Calculated properties

compound & space group & functional & remark & alloy formation enthalpy from the P-62m parent compounds Hf3Zr3GaSb2 and Hf3Mn3GaSb2 [meV per atom] \\
\hline
Hf3ZrMn2GaSb2 & Amm2 & PBEsol & not the ground state; doubtful: the cell and its end members may not have kept one structure & 60.16 \\